Calculated properties

crystal  symmetry  theory  remark  result
PdLa2Ge3  Pmm2, No. 25  DFT (r2SCAN)  -  unit cell volume (6 atoms) 139.7 Å³; volume per atom 23.28 Å³
PtCs2Cl3F3  Fmm2, No. 42  DFT (r2SCAN)  -  conventional cell volume (36 atoms) 943.9 Å³
magnesium metastannate  Cmcm, No. 63  DFT (PBEsol)  -  unit cell volume (Z = 4) 217.3 Å³
La2OSe2  Cmcm  DFT (r2SCAN)  -  unit cell volume 498.5 Å³; number of formula units Z 4
BaRuCoO5  C2/c  DFT (PBEsol)  doubtful  volume of the conventional unit cell 424.1 Å³; number of atoms in the cell 32
Pd4Sc3Li  Im-3m, No. 229  PET-OMAD-S (machine-learned potential)  -  volume of the unit cell 263.5 Å³; number of formula units Z 2; volume per atom 16.47 Å³
Ga3N2P  P3m1  PET-OMat-S (machine-learned potential)  -  cell volume V (Z = 2) 173.4 Å³; volume per atom 14.45 Å³
GeBiSbTe4  R3m  rev-vdW-DF2  -  conventional cell volume (hexagonal axes, 21 atoms) 669.9 Å³
Pd2ZrLa  P4/mmm, No. 123  MACE-MPA-0 (machine-learned potential)  -  cell volume V 87.18 Å³; number of formula units Z 1
Sn2InI5  I4/mcm, No. 140  r2SCAN+rVV10  -  volume of the conventional unit cell (Z = 4) 1170 Å³
LaZn3Si  Fmm2  hybrid DFT (HSE06)  -  volume of the conventional unit cell (Z = 4) 382.3 Å³
LaScB2Se6  R-3  DFT (PBEsol)  -  unit-cell volume (hexagonal axes) 745.1 Å³; number of atoms in the cell 30